At the PBEsol level, NpFe2 in #227 shows a conventional cell volume (24 atoms) of 314.5 Å³ and a volume per atom of 13.11 Å³. According to WC, ZnSb2 in #164 has a conventional cell volume (Z = 1) of 72.18 Å³ and a volume per atom of 24.06 Å³. According to HSEsol, tetragonal zircon BiVO4 in I41/amd has a conventional cell volume of 334.3 Å³ and a number of atoms in the cell of 24. At the r2SCAN+rVV10 level, KCd4P3 in R-3m shows a conventional cell volume (hexagonal axes) of 577.4 Å³, a number of atoms in the cell of 24 and a volume per atom of 24.06 Å³. At the r2SCAN level, La2Mg4FeCu in #38 shows a conventional cell volume of 376.2 Å³, a number of atoms in the cell of 16 and a volume per atom of 23.51 Å³. At the r2SCAN level, CrV2Te4 in Cm shows a conventional cell volume (14 atoms) of 347.3 Å³ and a volume per atom of 24.81 Å³. At the r2SCAN+U level, Nd2MgNiO6 in #14 shows a conventional cell volume (Z = 2) of 223.2 Å³. According to r2SCAN+U, Zn15Ni13Mn2O30(OH)2 in #8 has a conventional cell volume of 1215 Å³ and a number of atoms in the cell of 128. At the PET-OMAD-S+D3(BJ) (machine-learned potential) level, silver(I) telluride in #19 shows a conventional cell volume (12 atoms) of 251.5 Å³. At the r2SCAN level, Li2HgO2 in I4/mmm shows a conventional cell volume (Z = 2) of 115.5 Å³. According to r2SCAN+rVV10, NdS2 in P21/c has a conventional cell volume of 262.4 Å³ and a number of atoms in the cell of 12. According to r2SCAN+rVV10, RbKHg2Cl6 in C2/c has a conventional cell volume (40 atoms) of 1204 Å³. At the r2SCAN+U level, Cd4Zn7CoMo12O48 in #1 shows a conventional cell volume (Z = 1) of 819.4 Å³. At the PBEsol level, CdZn3O4 in Cm shows a conventional cell volume of 411.3 Å³, a number of atoms in the cell of 32 and a volume per atom of 12.85 Å³. According to LDA, GeTiO3 in #38 has a conventional cell volume (Z = 2) of 115.9 Å³. At the sX-LDA level, ZnCdSe2 in #8 shows a conventional cell volume of 402.6 Å³ and a number of formula units Z of 4. According to optB88-vdW, CaSrHf2O6 in #123 has a conventional cell volume of 137.3 Å³ and a number of atoms in the cell of 10. According to PBEsol, low cristobalite (silicon dioxide) has a conventional cell volume of 176.8 Å³, a number of formula units Z of 4 and a volume per atom of 14.73 Å³. According to r2SCAN, Pb2GeO6 in P321 has a conventional cell volume of 329.7 Å³ and a number of formula units Z of 3. At the r2SCAN level, Ca2C in #123 shows a conventional cell volume (6 atoms) of 170.2 Å³. According to r2SCAN+rVV10, TiMo3Se2Te6 in P3m1 has a conventional cell volume of 299.1 Å³ and a number of formula units Z of 1. At the r2SCAN level, LiP4 in #12 shows a conventional cell volume of 395.6 Å³, a number of formula units Z of 4 and a volume per atom of 19.78 Å³. At the r2SCAN+U level, NiInAlBr6 in P-1 shows a conventional cell volume (Z = 4) of 1200 Å³. At the r2SCAN+SOC level, In2Ga2As3Sb in #38 shows a conventional cell volume of 433.7 Å³ and a number of atoms in the cell of 16.